Within RPBE, Cd₃PSb (space group #67) (remark: doubtful: it relaxed to a cell whose proportions differ from the given one's by over 8%) is found to have a unit cell volume of 555.4 Å³, a number of atoms in the cell of 20 and a volume per atom of 27.77 Å³.
MoF3 (space group R-3c) was studied in DFT (r2SCAN), where its unit cell volume (hexagonal axes, 24 atoms) equals 340.8 Å³.
Within PET-MAD-S 1.6 (machine-learned potential), NaAgSc2Se4 (space group P4/mmm) is found to have a conventional cell volume (Z = 1) of 172.3 Å³.
Within SOGGA11, Nb4Ir (space group I4/m) is found to have a unit cell volume of 169.4 Å³ and a number of formula units Z of 2.
GeSiO₄ (space group #17) was studied in MACE-MPA-0 (machine-learned potential), where its conventional cell volume equals 195.5 Å³ and its number of formula units Z equals 2.
BaGa₂Sb₂O₇ (space group #155) was studied in r2SCAN+rVV10, where its volume of the conventional unit cell (hexagonal axes) equals 639.7 Å³ and its number of formula units Z equals 3.
InTaTe₄ (space group #13) was studied in DFT (PBEsol), where its unit cell volume equals 360.3 Å³ and its number of formula units Z equals 2.
lithium hydride (space group #225) was studied in vdW-DF-cx, where its unit cell volume equals 66.63 Å³, its number of formula units Z equals 4 and its volume per atom equals 8.329 Å³.
Cu₂ZnIn₂Se₅ (space group #8) was studied in MACE-MPA-0 (machine-learned potential), where its volume of the conventional unit cell equals 501.5 Å³, its number of atoms in the cell equals 20 and its volume per atom equals 25.07 Å³.
Within DFT (PBEsol), TaTiC (space group P-3m1) is found to have a cell volume (Z = 2) of 79.16 Å³.
Within r2SCAN+rVV10, AgSnBSe₄ (space group #82) is found to have a unit cell volume of 347.2 Å³ and a number of atoms in the cell of 14.
NbS2 (space group I41/amd) was studied in DFT (PBEsol), where its volume of the unit cell equals 221.4 Å³ and its number of atoms in the cell equals 12.